Calculated properties

Calculations on Ru$_{4}$CoHf$_{5}$ (space group P4/mmm) with r2SCAN meta-GGA yield a N(E$_{F}$) with SOC of 0.32 per eV per atom and a spin-orbit-corrected cohesive energy E$_{coh}$ of 6.69 eV atom⁻¹.
With r2SCAN meta-GGA, we obtain for In$_{2}$Au$_{2}$SrBa (space group P-3m1) a N(E$_{F}$) with SOC of 0.77 per eV per atom.
Calculations on Au$_{3}$Ge$_{2}$ (space group Cmcm) with r2SCAN meta-GGA yield a N(E$_{F}$) with SOC of 0.36 per eV per atom.
Calculations on Nb2VTe4Se2 (space group P3m1) with r2SCAN+rVV10 yield a N(E$_{F}$) with SOC of 0.42 per eV per atom.
Calculations on RhCuAuIn (space group Pmmm) with r2SCAN meta-GGA yield a N(E$_{F}$) with SOC of 0.22 per eV per atom.
With r2SCAN meta-GGA, we obtain for HfRhIrSn (space group I-4m2) a N(E$_{F}$) with SOC of 0.15 per eV per atom.
With r2SCAN meta-GGA, we obtain for HfAsH (space group P-6m2) a N(E$_{F}$) with SOC of 0.001 per eV per atom.
With r2SCAN meta-GGA, we obtain for Sn$_{2}$ZnSc (space group P4/mmm) a N(E$_{F}$) with SOC of 0.44 per eV per atom.
Calculations on Pt$_{9}$CoMg$_{2}$ (space group P4/mmm) with r2SCAN meta-GGA yield a N(E$_{F}$) with SOC of 0.79 per eV per atom and a spin-orbit-corrected cohesive energy E$_{coh}$ of 4.97 eV atom⁻¹.
With r2SCAN meta-GGA, we obtain for AlAu$_{3}$ (space group Pmmn) a N(E$_{F}$) with SOC of 0.28 per eV per atom.
Calculations on SnMnCo$_{2}$ (space group P4/mmm) with r2SCAN meta-GGA yield a N(E$_{F}$) with SOC of 0.61 per eV per atom.
With r2SCAN meta-GGA, we obtain for SnCoY (space group P-62m) a N(E$_{F}$) with SOC of 0.47 per eV per atom.